Computed values

Q: What does DFT (r2SCAN) give for amorphous La0.9Sc0.1O1.5 on GaN (remark: a learned potential made the glass)?
A: The insulator density is 5.785 g/cm³ and the insulator's optical permittivity is 4.140.

Q: What does DFT (r2SCAN) give for a 3C-SiC channel with an a-La0.9Al0.1O1.5 dielectric (remark: a learned potential made the glass; this method failed its lab check)?
A: The insulator density is 5.835 g/cm³ and the insulator's optical permittivity is 4.055.

Q: What does DFT (r2SCAN) give for a GaN channel with an a-Al0.6Mg0.4O1.11N0.12 dielectric (remark: a learned potential made the glass)?
A: The insulator density is 2.838 g/cm³ and the insulator's optical permittivity is 2.819.